* V3WAl2C2 (space group P3m1): r²SCAN density 7.06 g/cm³, energy above competing phases 44 meV/atom, cohesive energy 6.01 eV/atom, states at Fermi level 0.53 per eV per atom
* hexagonal Cu2La2I (space group P6_3/mmc): PBE density 6.30 g/cm³, cohesive energy 3.96 eV/atom, states at Fermi level 0.73 per eV per atom
* orthorhombic PtGd (space group Pnma): r²SCAN density 12.94 g/cm³, cohesive energy 6.13 eV/atom, states at Fermi level 0.53 per eV per atom
* LiAlP2S6 (space group R3): r2SCAN+rVV10 density 2.44 g/cm³, energy above competing phases 11 meV/atom, cohesive energy 3.85 eV/atom
* triclinic ScHgCl4 (space group P-1): r2SCAN+rVV10 density 4.26 g/cm³, energy above competing phases 16 meV/atom, cohesive energy 3.60 eV/atom
* orthorhombic Nb5B8Cl2 (space group Immm): r2SCAN+rVV10 density 5.86 g/cm³, energy above competing phases 47 meV/atom, cohesive energy 6.69 eV/atom, states at Fermi level 0.31 per eV per atom
* rhombohedral HgFr4Sb2 (space group R-3m): r2SCAN+rVV10 density 5.72 g/cm³, energy above competing phases -59 meV/atom
* CrB-type nickel monoboride, spin polarization neglected: r²SCAN density 7.31 g/cm³, cohesive energy 5.67 eV/atom, states at Fermi level 0.259 per eV per atom [measured: NiB (CrB type, Cmcm): density = 7.13 g/cm³]
* NiAs-type chromium monoantimonide (space group P6_3/mmc): r2SCANh density 6.83 g/cm³ [measured: density = 7.11 g/cm³ (hexagonal, 298 K)]
* monoclinic Cu2YNaO4 (space group P2_1/m): r2SCAN+rVV10 density 5.16 g/cm³, energy above competing phases 34 meV/atom, cohesive energy 5.06 eV/atom
* RhP3 (space group Im-3): r²SCAN density 5.03 g/cm³, energy above competing phases -112 meV/atom, cohesive energy 4.57 eV/atom, states at Fermi level 0.05 per eV per atom [measured: density = 5.05 g/cm³ (skutterudite, 298 K, X-ray density)]
* Ba2CeLuO6 (space group Pm): r²SCAN density 6.69 g/cm³, energy above competing phases 70 meV/atom, cohesive energy 6.15 eV/atom